First-principles data

When the (110) surface plane of Co-Pd compound CoPd (Pmmm) (d_slab = 6.4 Å) is calculated with PBEsol, the specific surface energy is 1.91 J/m2. We ran PBE on the (010) surface plane of iron cobalt arsenide FeCoAs₂ (Pmn2₁) (d_slab = 15.6 Å) (remark: doubtful: it includes the strain energy of another functional's geometry) and found that its specific surface energy is 2.07 J/m2. We ran PBE on the (101̄0) surface plane of Y-Rh-Pb compound YRhPb (P6̄2m) and found that its specific surface energy is 1.07 J/m2. When the (331) surface of LiPt2Al (Fm-3m) is calculated with r2SCAN, the specific surface energy is 1.53 J/m2. We ran LDA on ordered Na₀.₅Li₂.₅P(112̄0) surface (P3m1) (d_slab = 6.5 Å) (remark: doubtful: it includes the strain energy of another functional's geometry) and found that its specific surface energy is 0.75 J/m2. When the (112̄0) surface plane of tungsten titanium carbide WTi₃C₄ (R3̄m) (d_slab = 7.6 Å) is calculated with PBEsol, the specific surface energy is 3.62 J/m2. When SiO₂(110) surface (C222₁) (d_slab = 12.9 Å) is calculated with LDA, the specific surface energy is 1.84 J/m2. Experimentally, SiO2 (amorphous) has a mean surface energy of 0.259 J/m² (296 K, heat of solution). We ran PBEsol on the (001) surface of NaH (Fm-3m) (7.2 Å film) and found that its specific surface energy is 0.23 J/m2.